Computed values

Q: What does r2SCAN meta-GGA give for AlInO5Sr2 (Ima2, orthorhombic)?
A: The cell volume is 510.5 Å³ and the number of formula units Z is 4.

Task: estimate the r2SCAN meta-GGA result for CaCo4LaP4 (P4/mmm, tetragonal).
Answer: volume of the unit cell (10 atoms) 150.0 Å³

Task: estimate the PBE+D3(BJ) result for hexagonal barium diiodide.
Answer: unit cell volume 368.7 Å³ and number of atoms in the cell 9

Task: estimate the r2SCAN+rVV10 result for Au2O4Sn (P21, monoclinic).
Answer: unit-cell volume (28 atoms) 400.4 Å³

Task: estimate the DFT-LDA result for As2CsPb2Rb (C2/m, monoclinic).
Answer: cell volume V 401.8 Å³ and number of formula units Z 2

Task: estimate the r2SCAN meta-GGA result for Cu2Au5Al (Pbam).
Answer: conventional cell volume (Z = 2) 250.4 Å³

Q: What does r2SCAN meta-GGA give for Mg8O16Si3Sn (Pm, monoclinic)?
A: The cell volume is 298.7 Å³ and the number of formula units Z is 1.

Task: estimate the HSEsol result for ZnAl2S4 (zinc aluminum sulfide) (Fd-3m, cubic).
Answer: conventional cell volume 985.0 Å³, number of formula units Z 8 and volume per atom 17.59 Å³

Task: estimate the DFT (PBEsol) result for AgBiO2 (R-3m, rhombohedral).
Answer: unit cell volume (hexagonal axes, 12 atoms) 179.2 Å³

Q: What does DFT (PBEsol) give for φ-AgIn2 (I4/mcm)?
A: The conventional cell volume is 261.3 Å³, the number of atoms in the cell is 12 and the volume per atom is 21.78 Å³.

Q: What does HSE06 hybrid DFT give for C4Mo2NbTa (Pmm2, orthorhombic)?
A: The unit-cell volume is 84.54 Å³ and the number of formula units Z is 1.

Task: estimate the MACE-MPA-0 (machine-learned potential) result for Cd3Ge3STe5 (Pmmm, orthorhombic).
Answer: conventional cell volume 322.3 Å³ and number of formula units Z 1

Q: What does DFT-LDA give for Sc2RuNi (Fm-3m)?
A: The unit-cell volume (Z = 4) is 240.0 Å³.

Q: What does r2SCAN-L give for CSiW2 (Pmm2, orthorhombic) (remark: doubtful: it relaxed to a cell whose proportions differ from the given one's by over 8%)?
A: The unit cell volume is 52.29 Å³ and the number of formula units Z is 1.

Task: estimate the PBE+D3(BJ) result for CrSiTe3 (chromium silicon tritelluride) (R-3, rhombohedral).
Answer: volume of the conventional unit cell (hexagonal axes) 784.9 Å³ and number of atoms in the cell 30

Task: estimate the PET-OMAD-S (machine-learned potential) result for GaAl5Sb5As (Cm).
Answer: conventional cell volume 670.2 Å³ and number of atoms in the cell 24